Computed values

Ba₄Mo₂ReO₁₂ (R3̄m, no. 166)
functional: r2SCAN meta-GGA
ΔHf: -2.66 eV atom⁻¹

KCdSbBr3Cl3 (P1)
functional: DFT-LDA
remark: doubtful: it relaxed to a cell whose proportions differ from the given one's by over 8%
ΔHf: -1.31 eV atom⁻¹

Sr₂MnTaO₆ (I4/mmm, no. 139)
functional: r2SCAN+U
ΔHf: -3.09 eV atom⁻¹

Pt₂ZnAl₃ (Pmc2₁, no. 26)
functional: r2SCAN meta-GGA
ΔHf: -0.83 eV atom⁻¹

SrAg₂Si₂ (I4/mmm, no. 139)
functional: r2SCAN meta-GGA
ΔHf: -0.31 eV atom⁻¹

WO(P2O7) (Pnma)
functional: r2SCAN meta-GGA
ΔHf: -2.24 eV atom⁻¹

Li₂O (P4₂/mnm, no. 136)
functional: r2SCAN+D4
ΔHf: -1.93 eV atom⁻¹
expt.: Li2O (fluorite type, Fm-3m): formation enthalpy = -142.4 kcal/mol (298 K)

Sc₄MgRh₂Zn (R3̄m, no. 166)
functional: r2SCAN meta-GGA
ΔHf: -0.59 eV atom⁻¹

Zr2CTe (P63/mmc)
functional: r2SCAN+SOC
ΔHf: -1.08 eV atom⁻¹

PtCuSn₂ (P3̄m1, no. 164)
functional: r2SCAN meta-GGA
ΔHf: -0.32 eV atom⁻¹

Fe₂ScMoO₆ (R3, no. 146)
functional: r2SCAN+U
ΔHf: -2.28 eV atom⁻¹

NaLi₂Fe(CO₃)(PO₄) (P2₁, no. 4)
functional: r2SCAN+U
ΔHf: -2.19 eV atom⁻¹

Be₄B (P4/nmm, no. 129)
functional: revPBE+D3
ΔHf: 0.00 eV atom⁻¹
expt.: formation enthalpy = -18.8 kcal/mol, or -0.163 eV/atom (298 K)

Yb2In (Pnma)
functional: r2SCAN meta-GGA
ΔHf: -0.49 eV atom⁻¹

BaSr₂Ag (Cmcm, no. 63)
functional: r2SCAN meta-GGA
ΔHf: -0.12 eV atom⁻¹

ZrZnAl (Imma, no. 74)
functional: r2SCAN meta-GGA
ΔHf: -0.52 eV atom⁻¹

Ca2SnSe3 (P-3m1)
functional: DFT (PBEsol)
ΔHf: -1.48 eV atom⁻¹

Ba3P4O13 (P-1)
functional: r2SCAN meta-GGA
ΔHf: -2.89 eV atom⁻¹

C₁₆H₂₀Te₂ (P1̄, no. 2)
functional: HSE06+D3(BJ)
ΔHf: -0.03 eV atom⁻¹

Bi₈W₇Se₆S₂₀ (P3, no. 143)
functional: r2SCAN+rVV10
ΔHf: -0.65 eV atom⁻¹

Co₄SnSb₁₂ (Im3̄, no. 204)
functional: r2SCAN meta-GGA
ΔHf: -0.04 eV atom⁻¹

Ir₂AuZn₃ (Cmmm, no. 65)
functional: DFT (PBEsol)
ΔHf: -0.19 eV atom⁻¹

Ba6BiB3S12 (P21/c)
functional: vdW-DF3-opt2
ΔHf: -1.52 eV atom⁻¹

Tl2Hg3Se4 (C2/c)
functional: r2SCAN+rVV10
ΔHf: -0.33 eV atom⁻¹

Co₅Al₂Ga₄ (Imm2, no. 44)
functional: r2SCAN meta-GGA
ΔHf: -0.32 eV atom⁻¹

Na₂TiO₂S (C2/c, no. 15)
functional: r2SCAN meta-GGA
ΔHf: -2.29 eV atom⁻¹

Ba2IrPdIn4 (Amm2)
functional: BLYP
remark: doubtful: it includes the strain energy of another functional's geometry
ΔHf: -0.50 eV atom⁻¹

Sc₁₀In₃Sb₃ (P6̄2m, no. 189)
functional: r2SCAN meta-GGA
ΔHf: -0.74 eV atom⁻¹

YAg₂SnS₄ (P2/m, no. 10)
functional: r2SCAN meta-GGA
ΔHf: -0.92 eV atom⁻¹

LiCoSe₂ (R3̄m, no. 166)
functional: WC
ΔHf: -0.63 eV atom⁻¹

Ti₃C₂ (P3̄m1, no. 164)
functional: RPA@r2SCAN
ΔHf: -0.77 eV atom⁻¹

Mg₃Zr₂TaZn₃Sn₃ (P1̄, no. 2), P1̄-type order, 44% pairs of dissimilar atoms
functional: GAM
remark: doubtful: it includes the strain energy of another functional's geometry
ΔHf: -0.12 eV atom⁻¹